DFT results

r2SCAN with hybrid band edges gives amorphous Si0.6B0.4O1.8 on monolayer WS2 (remark: a learned potential made the glass; this method failed its lab check) a conduction band offset (Si₀.₆B₀.₄O₁.₈ minus WS₂) of 3.089 eV and a valence band offset (barrier for holes from WS₂ into Si₀.₆B₀.₄O₁.₈) of 5.216 eV.
DFT (r2SCAN) gives Hf₂N₃Y (Immm) a reflectance at 450 nm of 42 %, a reflectance at 550 nm of 88 %, a reflectance at 633 nm of 92 % and a reflectance at 650 nm of 93 %.
DFT (r2SCAN) gives a neutral v_Ag center in AgMo₄Pt₃ (Cmm2) (32-atom cell, from the pure elements) an E_f of 1.01 eV.
DFT (r2SCAN) predicts that Ge₆Ho₄Ir₇ (Im3̄m) has a bandwidth of hyperbolic dispersion of 0.00 eV, a CIELAB chroma of 4, a L* of 76, a CIE a* of -4, a color coordinate b* of 0.0 and a minimum ħω_p over polarizations of 2.54 eV.